First-principles data

Formula	Symmetry	Theory	Result
In2AsP	I-42d	r²SCAN	RMS displacement per Cartesian direction of P atoms at 0 K 4.9 pm; RMS displacement per Cartesian direction of P atoms at 300 K 9.6 pm; RMS displacement per Cartesian direction of As atoms at 0 K 4.2 pm; RMS displacement per Cartesian direction of As atoms at 300 K 9.7 pm; RMS displacement per Cartesian direction of In atoms at 0 K 4.1 pm; RMS displacement per Cartesian direction of In atoms at 300 K 10.4 pm
barium disilicate	Pnma	r²SCAN	RMS displacement per Cartesian direction of O atoms at 0 K 6.1 pm; RMS displacement per Cartesian direction of O atoms at 300 K 10.7 pm; RMS displacement per Cartesian direction of Si atoms at 0 K 4.3 pm; RMS displacement per Cartesian direction of Si atoms at 300 K 8.0 pm; RMS displacement per Cartesian direction of Ba atoms at 0 K 3.9 pm; RMS displacement per Cartesian direction of Ba atoms at 300 K 9.9 pm